Simulation summary

According to r2SCAN+rVV10, cubic cadmium sulfide (110) on a monoclinic lead sesquioxide (10-1) substrate has a work of separation (WoS) of 0.882 J m⁻², a shortest interatomic distance across the interface of 1.65 Å and an interfacial dipole energy of -0.0873 eV. At the r2SCAN+rVV10 level, rhombohedral LaCuO2(01-12) on a rhombohedral NaHoS2(10-14) substrate shows a work of separation (WoS) of 1.02 J m⁻², a shortest interatomic distance across the interface of 2.20 Å and an interfacial dipole energy of -0.82 eV.